Computed values

| compound | symmetry | theory | result |
|---|---|---|---|
| PbGe₃S₂Se₂ | Imm2 | MACE-MPA-0 (machine-learned potential) | unit cell volume 406.3 Å³; number of formula units Z 2 |
| NaZnSeH | R-3m | r2SCAN+D4 | cell volume V (hexagonal axes) 432.3 Å³; number of atoms in the cell 24 |
| Ti2AlN | P63/mmc | HSE06 | conventional cell volume 103.2 Å³; number of formula units Z 2 |
| Ti₄CuAl₃ | Pmma | r2SCAN | conventional cell volume (16 atoms) 251.2 Å³ |
| stannite Cu2HgGeTe4 | I-42m | r2SCAN | volume of the conventional unit cell (16 atoms) 458.7 Å³ |
| SrLaNiRuO₆ | Pc | r2SCAN | cell volume (20 atoms) 241.8 Å³ |
| Zr₂TiIr₂In₃ | Amm2 | r2SCAN | volume of the unit cell (Z = 2) 309.3 Å³ |
| Cu2AuZn2 | C2/m | r2SCAN | volume of the unit cell (10 atoms) 135.7 Å³ |
| Cu₂VAlO₄ | P-3m1 | CHGNet 0.3.0 (machine-learned potential) | unit cell volume (8 atoms) 87.45 Å³; volume per atom 10.93 Å³ |
| IrB | P-6m2 | CHGNet 0.3.0 (machine-learned potential) | cell volume 21.91 Å³; number of atoms in the cell 2; volume per atom 10.95 Å³ |
| Cu2SnWO6 | R-3 | PBEsol | unit cell volume (hexagonal axes) 328.4 Å³; number of atoms in the cell 30 |
| SrZrTiIr2 | I-4m2 | r2SCAN | conventional cell volume (Z = 2) 216.8 Å³; volume per atom 21.68 Å³ |
| Pb | Fm-3m | PBE | unit-cell volume (4 atoms) 128.4 Å³ |
| CdBe₂Te₃ | Cmc2₁ | r2SCAN+rVV10 | volume of the conventional unit cell (24 atoms) 619.4 Å³; volume per atom 25.81 Å³ |
| AgAsS2 | Cc | r2SCAN+rVV10 | cell volume (16 atoms) 332.0 Å³ |
| LiZrRhPb | F-43m | PBEsol | unit cell volume 272.6 Å³; number of atoms in the cell 16 |
| BaPb3-type YAl₃ | - | PBEsol | unit cell volume (hexagonal axes, Z = 9) 683.4 Å³ |
| MgAg₇ | P4/mmm | r2SCAN | volume of the conventional unit cell (Z = 1) 139.7 Å³ |
| LaPdSb₂ | P4/nmm | SevenNet-l3i5 (machine-learned potential) | unit cell volume 208.2 Å³; number of formula units Z 2; volume per atom 26.02 Å³ |
| In₅AlP₅As | P3m1 | PBEsol | unit cell volume (12 atoms) 299.3 Å³ |
| Zr₂TaNbNi₄Ge₈ | I4mm | PBEsol | cell volume V 484.2 Å³; number of atoms in the cell 32 |
| InGaO₃ | P6₃/mmc | PBEsol | volume of the unit cell (Z = 2) 117.5 Å³; volume per atom 11.75 Å³ |
| ErAu2Sn | I4/mmm | r2SCAN | conventional cell volume 169.7 Å³; number of atoms in the cell 8 |
| HfTiSiGeO8 | Imm2 | SevenNet-0 (machine-learned potential) | volume of the unit cell 246.3 Å³; number of atoms in the cell 24 |